melilite-type ZnBa2Ge2O7 by rigid-ion Morse (force field) -> volume of the unit cell (Z = 2) 402.2 Å³, volume per atom 16.76 Å³
Ta2S in P4/nmm by r²SCAN+D3(BJ) -> volume of the unit cell 100.4 Å³, number of atoms in the cell 6